First-principles data

Cu2IN (space group P-4m2) by SevenNet-l3i5 (machine-learned potential) (remark: doubtful: it relaxed to a cell whose proportions differ from the given one's by over 8%) -> cell volume V 72.13 Å³, number of atoms in the cell 4
Ga5InP2Sb4 (space group P3m1) by PET-MAD-S 1.6+D3(BJ) (machine-learned potential) -> cell volume V 316.6 Å³, number of formula units Z 1, volume per atom 26.39 Å³